DFT results

When MnFeRh2 (P4/mmm, tetragonal) is calculated with optB86b-vdW, the magnetic moment is 0.00 μB per formula unit.

When Fr5BiH2 (I4/mcm, tetragonal) is calculated with r2SCAN+rVV10, the magnetic moment is 0.00 μB per formula unit.

We ran DFT-PBE on TiIn (P-6m2) and found that its magnetic moment is 0.47 μB per formula unit.

When Y3RhO7 (C222_1, orthorhombic) is calculated with DFT (r2SCAN) (remark: another spin order may be lower), the magnetic moment is 2.00 μB per formula unit.

When ZnMnTe2 (Pmmm) is calculated with TPSS, the magnetic moment is 0.00 μB per formula unit.

We ran DFT (r2SCAN) on ScTi2Fe3 (P4/mmm, tetragonal) and found that its magnetic moment is 2.78 μB per formula unit.

We ran DFT (r2SCAN) on L21 Fe2MnGa (Fm-3m) (remark: not the ground state) and found that its magnetic moment is 7.84 μB per formula unit.

We ran PBE+U on NaCrV2O7 (P2/c, monoclinic) (remark: another spin order may be lower) and found that its magnetic moment is 3.00 μB per formula unit.